Computed values

formula, space group, functional, result
monoclinic GaIn2Se3, #8, PBE+D3(BJ), cell volume V 667.1 Å³; number of atoms in the cell 24
trigonal Mn4NbZr, #164, MACE-MPA-0 (machine-learned potential), cell volume V (12 atoms) 166.3 Å³
T2-Al2MgC2, #164, r2SCAN+D4, cell volume V 56.25 Å³; number of formula units Z 1; volume per atom 11.25 Å³
Li3Ga3As4O12, P21212, r2SCAN, cell volume V (Z = 2) 637.6 Å³
rhombohedral Mg2AsF, #160, LDA, cell volume V (hexagonal axes) 211.3 Å³; number of atoms in the cell 12
orthorhombic NpBa3F10, #63, r2SCAN, cell volume V (Z = 4) 938.0 Å³
orthorhombic Rh3Nb2, #71, PBEsol, cell volume V (Z = 2) 150.5 Å³
rhombohedral Ni2PdGe4, #166, r2SCAN+rVV10, "cell volume V (hexagonal axes, 21 atoms) 315.6 Å³; volume per atom 15.03 Å³"
tetragonal PbTl4Na3, #122, r2SCAN, cell volume V 895.4 Å³; number of atoms in the cell 32
Cr4F11, C2/c, r2SCAN, cell volume V 807.0 Å³; number of formula units Z 4; volume per atom 13.45 Å³
C16 NiZr2, -, PBEsol, cell volume V 212.2 Å³; number of formula units Z 4
Sm2CoC, Immm, r2SCAN, cell volume V (Z = 2) 175.4 Å³